Calculated properties

| Compound | Space group | Case | Theory | Mask-induced best-focus difference between two pitches [nm] | Photomask dense-line image contrast [%] |
|---|---|---|---|---|---|
| LaIrIn2 | Cmcm | gap: HSE06 | Meep, on r2SCAN | 9.3 | 93.5 |